According to PET-MAD corrected by r2SCAN+U, by classical dynamics, Bi<sub>3</sub>La<sub>5</sub>O<sub>12</sub> (P2<sub>1</sub>2<sub>1</sub>2<sub>1</sub>) (element: O, temperature: 1200, vacancies: 2) has a log₁₀ D<sub>tr</sub> of O (or upper bound) at 1200 K for a vacancy fraction of 2% on its sublattice (classical MD, DFT-corrected potential) of -5.85 cm²/s, a logarithm of the oxygen ion conductivity (or its upper limit) at 1200 K with 2% vacancies on the oxygen sublattice of -0.49 log₁₀ of S/cm and an Arrhenius barrier E<sub>act</sub> for O diffusion at a vacancy fraction of 2% on O sites, by MD with a DFT-corrected force field of 0.77 eV.